Simulation summary

Crystal	Symmetry	Theory	Remark	Result
Fe$_2$BiSbO$_8$	Immm	HISS	not the ground state	unit cell volume 270.0 Å³; number of atoms in the cell 24
rutile germanium dioxide	-	DFT-r2SCAN	-	volume of the unit cell 55.86 Å³; number of atoms in the cell 6
PtIr2Cu3	P-6m2	rev-vdW-DF2	-	unit cell volume 81.11 Å³; number of atoms in the cell 6
NbMo$_2$C	Cmcm	DFT-r2SCAN	-	volume of the unit cell 212.5 Å³; number of atoms in the cell 16; volume per atom 13.28 Å³
ferroelectric lithium niobate	R3c	vdW-DF3-opt2	-	volume of the conventional unit cell (hexagonal axes, 30 atoms) 317.7 Å³; volume per atom 10.59 Å³
Sc$_6$Mn$_6$OsGa$_{16}$	Immm	DFT-PBE	-	volume of the unit cell 957.6 Å³; number of formula units Z 2
tetragonal PbTiO3	P4mm	r²SCAN+rVV10	doubtful: it relaxed to a cell whose proportions differ from the given one's by over 8%	conventional cell volume (Z = 1) 63.26 Å³
Ca$_4$RuN$_4$	P$\bar{1}$	DFT-r2SCAN	-	unit cell volume (18 atoms) 273.2 Å³; volume per atom 15.18 Å³
Mg2YCo2	I4/mmm	DFT-HSE06	-	cell volume V (10 atoms) 202.5 Å³; volume per atom 20.25 Å³
As2SeSCl2	Pm	rVV10	-	unit-cell volume 146.5 Å³; number of atoms in the cell 6
TiSi$_3$O$_8$	Fmm2	DFT-PBEsol	-	conventional cell volume 930.0 Å³; number of formula units Z 4
K$_2$NaMnAs$_2$	Ibam	DFT-PBE	-	unit cell volume (24 atoms) 679.0 Å³
BaTiMnAs$_2$O	Pmmm	DFT-PBEsol	-	unit-cell volume (6 atoms) 111.3 Å³; volume per atom 18.56 Å³
Pb$_2$ZrNbO$_6$	P4/mmm	DFT-PBE	-	cell volume 141.9 Å³; number of atoms in the cell 10
Bi$_4$SeS$_3$Cl$_4$	Pm	rev-vdW-DF2	-	unit cell volume 316.5 Å³; number of formula units Z 1; volume per atom 26.37 Å³
Ca4Nb4Sn3Ge	Amm2	DFT-PBEsol	-	unit cell volume 559.8 Å³; number of formula units Z 2
CsScCdF$_6$	P312	DFT-r2SCAN	-	unit-cell volume 184.0 Å³; number of atoms in the cell 9
NaTh$_2$Ga$_2$Ge$_2$N$_2$	P$\bar{3}$m1	r²SCAN+rVV10	-	volume of the unit cell 377.1 Å³; number of atoms in the cell 18
Mg$_2$Hg$_5$STe$_6$	R3m	DFT-r2SCAN	-	unit cell volume (hexagonal axes, Z = 3) 1407 Å³; volume per atom 33.49 Å³
scandium aluminate	C2/m	DFT-PBEsol	-	unit cell volume 224.3 Å³; number of formula units Z 4; volume per atom 11.22 Å³
Rb$_2$Tl$_2$HgMn$_5$Te$_8$	Pba2	r²SCAN+rVV10	-	cell volume (Z = 2) 1156 Å³
Zr$_2$ZnGa	P4/mmm	optPBE-vdW	-	unit cell volume 75.47 Å³; number of atoms in the cell 4; volume per atom 18.87 Å³
InGaO3	R3c	DFT-PBE	-	volume of the conventional unit cell (hexagonal axes, 30 atoms) 350.1 Å³
FeNiTe$_2$	P$\bar{3}$m1	MACE-MPA-0 (machine-learned potential)	-	volume of the unit cell 74.73 Å³; number of atoms in the cell 4
half-Heusler TaIrSn	-	PBE0	-	cell volume V 235.7 Å³; number of atoms in the cell 12
PbFCl	F-43m	DFT (LDA)	-	volume of the unit cell (12 atoms) 262.7 Å³
Sr$_2$Ni$_3$Pd$_3$Sn	P1	DFT-r2SCAN	-	unit-cell volume (Z = 1) 166.6 Å³
Tb$_2$SnSe$_4$	P2/m	DFT-HSE06	-	unit cell volume (Z = 1) 205.3 Å³; volume per atom 29.33 Å³
fluorite-type silica	-	DFT-r2SCAN	-	unit cell volume (Z = 4) 93.03 Å³
thulium oxyiodide	P4/nmm	vdW-DF-cx	-	unit cell volume (6 atoms) 134.4 Å³
HfGeN$_2$	P4/mmm	DFT-PBEsol	-	unit-cell volume (Z = 1) 46.17 Å³
Ti$_2$InC MAX phase	-	r²SCANh	-	unit cell volume (Z = 2) 119.1 Å³; volume per atom 14.89 Å³